Simulation summary

[DFT-r2SCAN] Ca2Mg3In in P6_3/mmc, no. 194: unit-cell volume (Z = 2) = 324.1 Å³
[DFT-PBEsol] CoAl6Ge2 in P-62m: cell volume V = 141.3 Å³, number of atoms in the cell = 9, volume per atom = 15.70 Å³